Computed values

DFT (r2SCAN) gives ordered Ta0.375Nb0.625 (space group P4/mmm, #123) a wavelength (dip in reflectance) of 580 nm and a reflectance (dip in reflectance) of 46 %.
DFT (r2SCAN) predicts that Y4InN2S (space group P-6m2, #187) has a wavelength (dip in reflectance) of 570 nm and a reflectance (dip in reflectance) of 37 %.
DFT (r2SCAN) gives Mg2Ag5Zn (space group Pbam) a wavelength (dip in reflectance) of 530 nm and a reflectance (dip in reflectance) of 68 %.
DFT (r2SCAN) gives Ba2AgZn2Al intermetallic (space group Ibam, #72) a wavelength (dip in reflectance) of 390 nm and a reflectance (dip in reflectance) of 48 %.